* Pd5LiSe (P4/mmm): DFT-r2SCAN net magnetic moment 0.00 μB per formula unit
* Mn3Cr2SiC (Fd-3m): DFT-r2SCAN net moment per formula unit 2.62 μB